First-principles data

1. monoclinic CoCaC₂ [No. 9]: r²SCAN volume 12 Å³/atom
2. rhombohedral MnZnO₃ [No. 161]: r²SCAN volume 9 Å³/atom
3. PuNi4Au [F-43m]: r²SCAN volume 14 Å³/atom
4. rhombohedral Ni₃Mg₂Si [No. 166]: SG4 volume 13 Å³/atom
5. CsRb3AuBr3 [Amm2]: r²SCAN volume 43 Å³/atom
6. orthorhombic V₃LaO₉ [No. 33]: PBEsol volume 11 Å³/atom
7. triclinic ordered Sr₀.₅Ca₀.₅Zn₂Al₂N₄ [No. 1]: SevenNet-0 (machine-learned potential) volume 12 Å³/atom
8. orthorhombic Al₃AuZr₃ [No. 63]: r²SCAN volume 19 Å³/atom
9. trigonal Pt₂Sn₃S₇Se₃ [No. 156]: rev-vdW-DF2 volume 22 Å³/atom
10. InYO2 [R-3m]: PBEsol volume 17 Å³/atom
11. monoclinic NiZn₂AsO₆ [No. 15]: r2SCAN+U volume 10 Å³/atom
12. orthorhombic Pd₅Y₃Si [No. 74]: r²SCAN volume 19 Å³/atom
13. trigonal In₂CdPt₉ [No. 164]: HSE06 volume 16 Å³/atom
14. hexagonal Ta₄NiS₈ [No. 194]: r²SCAN volume 18 Å³/atom
15. Sc4RhAg3 [P4/mmm]: r²SCAN volume 19 Å³/atom
16. Hg6Zn4Se2TeS7 [Pm]: PBEsol volume 24 Å³/atom